| compound | space group | method | mean Mn spin magnetic moment including the spin polarization it induces [Bohr magnetons] |
|---|---|---|---|
| Cs2MnSe2 | Ibam, No. 72 | DFT-r2SCAN | 4.88 |